Computed values

Task: estimate the SevenNet-l3i5+D3(BJ) (machine-learned potential) result for triclinic C18H12N4 in P-1.
Answer: unit cell volume 350.4 Å³ and number of atoms in the cell 34

Task: estimate the PET-MAD-S 1.6 (machine-learned potential) result for orthorhombic NbSb2 in Immm (remark: doubtful: it relaxed to a cell whose proportions differ from the given one's by over 8%).
Answer: unit cell volume (12 atoms) 294.8 Å³

Q: What does PET-OMat-S (machine-learned potential) give for rhombohedral AuPd2Ba in R-3m?
A: The unit cell volume (hexagonal axes) is 306.4 Å³, the number of atoms in the cell is 12 and the volume per atom is 25.53 Å³.

Q: What does DFT-r2SCAN give for trigonal SnCd2S2Te in P3m1?
A: The unit cell volume (Z = 1) is 145.2 Å³.